Computed values

Within r2SCAN+rVV10, GePdS3 (C2/m) is found to have a heavier-carrier mean m* of 1.26 m_e.
Within r2SCAN+rVV10, CsSnI2Cl (Pmc21) is found to have a heavier-carrier mean m* of 0.17 m_e.
Within r2SCAN+rVV10, ICl (P21/c) is found to have a heavier-carrier mean m* of 3.14 m_e and a heavier-to-lighter carrier mean effective mass ratio of 1.62.
Within r²SCAN, ordered SrMg1.2Hg0.8P2 (C2/m) is found to have a heavier-carrier mean m* of 0.50 m_e.
Within r²SCAN, CdP2Si chalcopyrite is found to have a heavier-carrier mean m* of 0.45 m_e.
GaNbO6Sr2 (C2/m) was studied in r2SCAN+rVV10, where its heavier-carrier mean m* equals 1.92 m_e and its heavier-to-lighter carrier mean effective mass ratio equals 1.03.
Ge3NaP3 (Pmc21) was studied in r²SCAN, where its heavier-carrier mean m* equals 0.94 m_e.
Cs2O3Zr (Cmcm) was studied in r2SCAN+rVV10, where its heavier-carrier mean m* equals 3.74 m_e and its heavier-to-lighter carrier mean effective mass ratio equals 4.07.
Within r2SCAN+rVV10, CuZnSn3P5 (P21) is found to have a heavier-carrier mean m* of 0.45 m_e.